Calculated properties

C14H6Mn2O6 (P-1), P = 1.5 GPa | r2SCAN+D3(BJ) | computed lowest direct bandgap: 2.736 eV